With HSE06 hybrid DFT, we obtain for ScSi(010)/Si(001) interface with Al substituted for Si (1.69·10¹⁴ at./cm²) (remark: a nearly equal site gives another shift; the Fermi level reaches a band edge; a lone dopant may differ; an idealized interface; the same calculation in r2SCAN failed its lab check) an electron Schottky barrier height of 0.10 eV and a p-type Schottky barrier height of 1.05 eV.